Calculated properties

## trigonal Ga$_{11}$GeSe$_{6}$S$_{6}$ (space group P3), intermediate pair
r²SCAN+D3(BJ) results
shortest Ge–Ge distance: 3.777 Å